First-principles data

GGA-PBEsol predicts that Fe2GeSi in #187 (remark: another spin order may be lower) has a net moment per formula unit of 2.29 μB. r²SCAN+rVV10 predicts that SrSiS3 in #64 has a net moment per formula unit of 0.00 μB. r²SCAN+rVV10 gives intermetallic Hf2FeNi9 in #123 a net moment per formula unit of 5.38 μB. r²SCAN+U gives the manganese vanadium fluoride MnVF5 in #15 a net moment per formula unit of 0.00 μB. r²SCAN gives the gadolinium tungsten phosphide GdWP in #189 a net moment per formula unit of 5.9 μB. r²SCAN predicts that LiClO4 (lithium perchlorate) in #62 has a net moment per formula unit of 0.00 μB. r²SCAN predicts that the hafnium copper germanide HfCuGe in #139 has a net moment per formula unit of 0.00 μB. r²SCAN gives intermetallic Fe2Al in #164 a net moment per formula unit of 4.80 μB. GGA-PBEsol predicts that CoCu3 in P4/mmm (remark: another spin order may be lower) has a net moment per formula unit of 1.65 μB. r²SCAN predicts that Y3Gd4LaO8Te2F4 in #38 (remark: the magnetic order is undecided) has a net moment per formula unit of 0.00 μB. r²SCAN gives the thallium gadolinium oxide TlGdO2 in #166 a net moment per formula unit of 0.00 μB. r²SCAN gives the lanthanum copper silicide La2CuSi3 in #44 a net moment per formula unit of 0.4 μB.